{"compound": "PN2H", "space_group": "P2_12_12_1", "method": "r2SCAN+rVV10", "volume of the unit cell (Z = 4) [Å³]": 151.8}
{"compound": "VSe", "space_group": "P6_3/mmc", "method": "DFT (r2SCAN)", "remark": "not the ground state", "cell volume V (Z = 2) [Å³]": 77.07}
{"compound": "beta-Sn3N4", "space_group": "P6_3/m", "method": "DFT (PBE)", "conventional cell volume [Å³]": 238.4, "number of formula units Z": 2, "volume per atom [Å³]": 17.03}
{"compound": "LiDyO2", "space_group": "P2_1/c", "method": "hybrid DFT (HSE06)", "volume of the unit cell (Z = 4) [Å³]": 207.2, "volume per atom [Å³]": 12.95}